Calculated properties

Calculations on tetragonal GaPt<sub>2</sub>Zn (space group I4/mmm) with r²SCAN yield a ρ<sub>0λ</sub> within the basal plane of 16.33 10⁻¹⁶ Ω m² and a c-axis resistivity–mean free path product of 6.842 10⁻¹⁶ Ω m².

Calculations on YPtP (space group P-6m2) with WC yield a ρ<sub>0λ</sub> within the basal plane of 21.04 10⁻¹⁶ Ω m² and a c-axis resistivity–mean free path product of 13.95 10⁻¹⁶ Ω m².